First-principles data

MnCo2InN in #123, uniaxial strain ε = -0.8% along [001]
functional: MACE-MPA-0 (machine-learned potential)
volume: 11.7 Å3/atom

ordered ScGa0.75Al0.25 in #25
functional: r2SCAN
volume: 20.2 Å3/atom

NiSeO3 in Pnma, -4.5% biaxial strain in the (001) plane
functional: r2SCAN
remark: not the ground state
volume: 10.3 Å3/atom

Mg0.244Zn0.756Se in F-43m, random alloy
functional: r2SCAN+rVV10
volume: 23.3 Å3/atom

Nb2PdPt3 in #25
functional: r2SCAN
volume: 15.8 Å3/atom

SrZn12 in #191
functional: r2SCAN
volume: 15.8 Å3/atom

ordered Cd0.25Zn0.5Hg0.25S0.75Se0.25 in #1
functional: Stillinger-Weber (force field)
volume: 23.0 Å3/atom

BaPrTcN4 in #11
functional: r2SCAN
volume: 18.2 Å3/atom